Ta₂N(112̄1̄) [P3̄1m] on top of ZnTe(110) [F4̄3m]; r²SCAN+rVV10; closest atomic contact across the interface: 2.69 Å; interfacial dipole shift: 0.126 eV
W3MnB4 (Pmm2); r²SCAN; d ln M/d ln V: 1.82; bulk modulus: 317 GPa